1. orthorhombic SrCaGa4O8 in Imm2, no. 44: r²SCAN unit-cell volume 388.6 Å³, number of formula units Z 2, volume per atom 13.88 Å³
2. cubic LiNbIrIn in F-43m, no. 216: HSE unit-cell volume 250.6 Å³, number of atoms in the cell 16
3. orthorhombic Ba4Se2STe in Pmmm, no. 47: GGA-PBEsol unit-cell volume 287.3 Å³, number of formula units Z 1, volume per atom 35.91 Å³
4. cubic ZnNi2Sb in Fm-3m, no. 225: HSE unit-cell volume (16 atoms) 218.1 Å³
5. tetragonal KAcSnPbSe4 in I-4m2, no. 119: optB86b-vdW unit-cell volume 484.5 Å³, number of atoms in the cell 16, volume per atom 30.28 Å³
6. HfTiSnO6 in P312: GGA-PBEsol unit-cell volume (Z = 1) 102.8 Å³
7. L12 Pt3Ni in Pm-3m, no. 221: GGA-PBEsol unit-cell volume (Z = 1) 55.91 Å³, volume per atom 13.98 Å³
8. β-plumbous fluoride: BLYP unit-cell volume (12 atoms) 225.9 Å³, volume per atom 18.82 Å³
9. orthorhombic strontium acetylide in Cmce, no. 64: HSE06+D3 unit-cell volume (Z = 4) 220.4 Å³
10. Ti3IrGa5 in P-62m: PET-OMat-S (machine-learned potential) unit-cell volume 145.0 Å³, number of formula units Z 1, volume per atom 16.11 Å³
11. triclinic AgNi(SO4)F in P-1, no. 2: r²SCAN+U unit-cell volume (Z = 2) 188.2 Å³
12. tetragonal MgScSe2 in P4/mmm, no. 123: GGA-PBEsol unit-cell volume (4 atoms) 80.21 Å³
13. fluorite-type cobalt(II) hydride: r²SCAN unit-cell volume (12 atoms) 66.72 Å³
14. trigonal WNb3Mo2C3 in P3m1, no. 156: PET-OMat-S (machine-learned potential) unit-cell volume (9 atoms) 120.7 Å³
15. monoclinic Ga2Al2PSb2As in C2, no. 5: HSE unit-cell volume 401.8 Å³, number of formula units Z 2
16. tetragonal SnSi4Ge5 in I-4m2, no. 119: SevenNet-0 (machine-learned potential) unit-cell volume 463.4 Å³, number of formula units Z 2
17. trigonal MoCoNi in P3m1, no. 156: GGA-PBEsol unit-cell volume 36.42 Å³, number of formula units Z 1
18. TiMoN2 in P-3m1: GGA-PBEsol unit-cell volume 38.44 Å³, number of atoms in the cell 4
19. Na2LiTaS4 in P-42m: GGA-PBEsol unit-cell volume (8 atoms) 284.9 Å³, volume per atom 35.61 Å³
20. cubic ZnCd3S4 in P-43m, no. 215: GGA-PBEsol unit-cell volume 186.2 Å³, number of formula units Z 1, volume per atom 23.27 Å³
21. triclinic Ca7BeMn8Te8O48 in P1, no. 1: r²SCAN+U unit-cell volume (Z = 1) 882.7 Å³
22. orthorhombic Y3AgPd2Si2Ge in Amm2, no. 38: r²SCAN unit-cell volume (Z = 2) 348.4 Å³, volume per atom 19.36 Å³
23. GaNi6Si in P4/mmm: PET-OMat-S (machine-learned potential) unit-cell volume (Z = 1) 88.41 Å³, volume per atom 11.05 Å³
24. orthorhombic Hf4C3N in Cmmm, no. 65: TM unit-cell volume 193.4 Å³, number of formula units Z 2